formula & symmetry & case & theory & remark & result & measured \\
\hline
scandium gallium yttrium nitride ScGaY$_2$N$_4$ & No. 65 & - & PET-OMAD-S (machine-learned potential) & - & lowest optical phonon frequency at Γ (imaginary shown as negative) -102.4 cm⁻¹ & - \\
MgV$_2$Rh$_3$ intermetallic & No. 123 & - & HISS & - & lowest optical phonon frequency at Γ (imaginary shown as negative) 62.10 cm⁻¹ & - \\
rhombohedral BiFeO3 & R3c & -2% biaxial strain in the (0001) plane & DFT-HSE06 & - & lowest optical phonon frequency at Γ (imaginary shown as negative) 84.31 cm⁻¹ & - \\
Ba$_4$H$_4$At$_3$Cl & No. 107 & - & DFT-PBEsol & - & lowest optical phonon frequency at Γ (imaginary shown as negative) 45.19 cm⁻¹; ⟨ε$_∞$⟩ 4.847; polarization-averaged long-wavelength refractive index 2.201; n$_e$ − n$_o$ 0.005 & - \\
CaTiF$_6$ (calcium hexafluorotitanate) & No. 225 & - & DFT-PBEsol & - & lowest optical phonon frequency at Γ (imaginary shown as negative) 21.14 cm⁻¹ & - \\
InGa$_6$P$_4$Sb$_3$ & No. 8 & - & MACE-MPA-0 (machine-learned potential) & - & lowest optical phonon frequency at Γ (imaginary shown as negative) 44.87 cm⁻¹ & - \\
Ni3In & P63/mmc & +4.5% biaxial strain in the (11-20) plane & DFT-HSE06 & doubtful & lowest optical phonon frequency at Γ (imaginary shown as negative) -542.7 cm⁻¹ & - \\
PbGe9 & I-4m2 & - & MACE-MPA-0 (machine-learned potential) & - & lowest optical phonon frequency at Γ (imaginary shown as negative) 41.52 cm⁻¹ & - \\
InAl2AsSb2 & P3m1 & on the lattice of InGa2AsSb2 & DFT-r2SCAN & - & lowest optical phonon frequency at Γ (imaginary shown as negative) 39.62 cm⁻¹ & - \\
sodium lithium telluride NaLi$_3$Te$_2$ & No. 115 & - & PBEsol+D3 & - & lowest optical phonon frequency at Γ (imaginary shown as negative) 65.39 cm⁻¹ & - \\
lanthanum palladium germanide La$_2$Pd$_3$Ge & No. 166 & - & DFT-HSE06 & - & lowest optical phonon frequency at Γ (imaginary shown as negative) 63.69 cm⁻¹ & - \\
ScNi4Ag & F-43m & - & DFT-PBEsol & - & lowest optical phonon frequency at Γ (imaginary shown as negative) 135.8 cm⁻¹ & - \\
two-layer pseudowollastonite (calcium metasilicate) & - & (001) in-plane biaxial strain of +2%, no out-of-plane cell relaxation & DFT-PBEsol & - & lowest optical phonon frequency at Γ (imaginary shown as negative) 37.03 cm⁻¹; ⟨ε$_∞$⟩ 2.871; polarization-averaged long-wavelength refractive index 1.694 & unstrained CaSiO3 (pseudowollastonite, C2/c): refractive index 1.611 (at 589 nm) \\
B2NP & P-4m2 & +2.4% biaxial strain in the (110) plane & DFT-PBEsol & - & lowest optical phonon frequency at Γ (imaginary shown as negative) 249.4 cm⁻¹; Tr(κ$_L$)/3 at 300 K 62.40 W/m·K; lattice thermal conductivity perpendicular to the c axis at 300 K 68.24 W/m·K; c-axis component of the lattice thermal conductivity tensor at 300 K 50.72 W/m·K; mean phonon thermal conductivity κ$_{ph}$ at 300 K, excluding phonon-isotope scattering 65.21 W/m·K & - \\
SrMgAg2In2 & P-3m1 & +1.5% shear strain between [1-100] and [0001] & DFT-r2SCAN & - & lowest optical phonon frequency at Γ (imaginary shown as negative) 50.63 cm⁻¹ & - \\
Pt$_2$AuZn$_3$ intermetallic & No. 123 & under 3 GPa & DFT-r2SCAN & - & lowest optical phonon frequency at Γ (imaginary shown as negative) 46.95 cm⁻¹ & - \\
In$_5$NP$_3$As & No. 44 & - & DFT-PBEsol & - & lowest optical phonon frequency at Γ (imaginary shown as negative) 43.44 cm⁻¹ & - \\
Mg$_2$YPt$_2$ intermetallic & No. 139 & - & DFT-HSE06 & - & lowest optical phonon frequency at Γ (imaginary shown as negative) 82.97 cm⁻¹ & - \\
barium titanium tin selenide Ba$_2$TiSnSe$_6$ & No. 225 & - & DFT-PBEsol & - & lowest optical phonon frequency at Γ (imaginary shown as negative) -89.32 cm⁻¹ & - \\
TaZrC & P3m1 & on the lattice of HfZrC & DFT-r2SCAN & - & lowest optical phonon frequency at Γ (imaginary shown as negative) 115.1 cm⁻¹ & - \\
Ca2HgNAs & P4/mmm & - & DFT-r2SCAN & - & lowest optical phonon frequency at Γ (imaginary shown as negative) 11.04 cm⁻¹ & - \\
Zn$_4$SSe$_2$Te & No. 121 & uniaxial ε_[001] = -3%, ε$_⊥$ = 0 & DFT-PBEsol & - & lowest optical phonon frequency at Γ (imaginary shown as negative) 63.55 cm⁻¹; ⟨ε$_∞$⟩ 7.552; polarization-averaged long-wavelength refractive index 2.748 & - \\
Zn2SiO4-III & Pnma & - & DFT-PBEsol & - & lowest optical phonon frequency at Γ (imaginary shown as negative) 65.76 cm⁻¹; ⟨ε$_∞$⟩ 3.239; polarization-averaged long-wavelength refractive index 1.800 & Zn2SiO4 (willemite, R-3): refractive index 1.691 (at 589 nm) \\
Y2Co2CSi2 & C2/m & at 1.5 GPa & PET-OMat-S (machine-learned potential) & - & lowest optical phonon frequency at Γ (imaginary shown as negative) 143.1 cm⁻¹ & - \\
BeZnGe$_2$As$_4$ & No. 121 & - & PET-OMat-S (machine-learned potential) & - & lowest optical phonon frequency at Γ (imaginary shown as negative) 86.89 cm⁻¹ & - \\
zircon-type hafnium silicate & - & (110) in-plane biaxial strain of +2%, no out-of-plane cell relaxation & DFT-r2SCAN & - & lowest optical phonon frequency at Γ (imaginary shown as negative) 135.8 cm⁻¹ & - \\
CaZrP$_2$O$_8$ & No. 12 & - & DFT-PBEsol & - & lowest optical phonon frequency at Γ (imaginary shown as negative) 45.57 cm⁻¹; ⟨ε$_∞$⟩ 3.182; polarization-averaged long-wavelength refractive index 1.784 & - \\
chalcopyrite zinc silicon nitride & - & (110) in-plane biaxial strain of +3%, no out-of-plane cell relaxation & DFT-PBEsol & - & lowest optical phonon frequency at Γ (imaginary shown as negative) 165.0 cm⁻¹ & - \\
zinc-blende aluminum arsenide & - & (001) plane strained biaxially by +0.75% & DFT-PBEsol & - & lowest optical phonon frequency at Γ (imaginary shown as negative) 349.4 cm⁻¹; Tr(κ$_L$)/3 at 300 K 72.35 W/m·K; lattice thermal conductivity perpendicular to the c axis at 300 K 72.98 W/m·K; c-axis component of the lattice thermal conductivity tensor at 300 K 71.08 W/m·K; mean phonon thermal conductivity κ$_{ph}$ at 300 K, excluding phonon-isotope scattering 72.35 W/m·K & unstrained AlAs (F-43m): thermal conductivity 0.8 W/(cm K) (300 K), thermal conductivity 84 W/(m K) (bulk, approximate value); unstrained AlAs (sphalerite, F-43m): thermal conductivity 84 W/(m K) (300 K) \\
AgNCO & No. 63 & - & r2SCAN+D3(BJ) & - & lowest optical phonon frequency at Γ (imaginary shown as negative) 21.68 cm⁻¹ & - \\
ZrTiNSe & No. 187 & - & MACE-MPA-0 (machine-learned potential) & - & lowest optical phonon frequency at Γ (imaginary shown as negative) 82.85 cm⁻¹ & - \\
lead cadmium tin selenide Pb$_2$CdSnSe$_4$ & No. 160 & - & DFT-r2SCAN & - & lowest optical phonon frequency at Γ (imaginary shown as negative) 34.74 cm⁻¹ & - \\